Simulation summary

Task: estimate the SevenNet-0+D3(BJ) (machine-learned potential) result for AuK$_4$RbSb$_2$ in R$\bar{3}$m.
Answer: elastic constant C44 4.15 GPa and Poisson's ratio (Hill average) 0.319